Computed values

At the PET-OMat-S (machine-learned potential) level, NbFeSb [F-43m] shows a volume of the unit cell of 211.8 Å³, a number of atoms in the cell of 12 and a volume per atom of 17.65 Å³.
According to r2SCAN, Pr2Ni3Ge5 [Ibam] has a unit cell volume of 690.8 Å³ and a number of formula units Z of 4.
At the PET-OMAD-S (machine-learned potential) level, NbIrCuAl [F-43m] shows a unit cell volume of 231.4 Å³, a number of atoms in the cell of 16 and a volume per atom of 14.46 Å³.
According to r2SCAN, Cs6Sn2O7 [P2_1/c] has a unit cell volume of 772.5 Å³ and a number of formula units Z of 2.